Computed values

Crystal, Space group, Method, Softest optical mode frequency at q = 0 (negative if unstable) [cm^-1]
Zn2SnSiO6, R3, SevenNet-0+D3(BJ) (machine-learned potential), 116.3
Ir3PtCu4, "P4/mmm, no. 123", PET-OMAD-S (machine-learned potential), 48.65